Calculated properties

ZnNa<sub>2</sub>Se<sub>2</sub> (Ibam, no. 72) by r2SCAN+rVV10 -> unit-cell volume (Z = 4) 462.4 Å³
TiHf<sub>3</sub>N (Pm-3m, no. 221) by DFT-PBEsol -> unit-cell volume 85.39 Å³, number of atoms in the cell 5
Mo<sub>16</sub>PtMg<sub>7</sub>O<sub>56</sub> (P1, no. 1) by DFT-HSE06 -> unit-cell volume 1306 Å³, number of atoms in the cell 80
rutile tungsten dioxide (P4<sub>2</sub>/mnm, no. 136) by PET-OMAD-S (machine-learned potential) -> unit-cell volume 65.87 Å³, number of atoms in the cell 6
tricalcium aluminate (I4/mmm, no. 139) by DFT (LDA) -> unit-cell volume 243.7 Å³, number of formula units Z 2, volume per atom 11.08 Å³
ordered ZnS<sub>0.125</sub>Se<sub>0.5</sub>Te<sub>0.375</sub> (P3m1, no. 156) by DFT-PBE -> unit-cell volume 405.6 Å³, number of atoms in the cell 16
Ga<sub>2</sub>Al<sub>2</sub>Mn<sub>3</sub>YO<sub>12</sub> (C2/m, no. 12) by r2SCAN+rVV10 (remark: not the ground state) -> unit-cell volume 380.3 Å³, number of formula units Z 2, volume per atom 9.507 Å³
Ti<sub>2</sub>CrFeLa<sub>2</sub>Ba<sub>2</sub>O<sub>12</sub> (Pm, no. 6) by DFT-r2SCAN -> unit-cell volume 246.8 Å³, number of atoms in the cell 20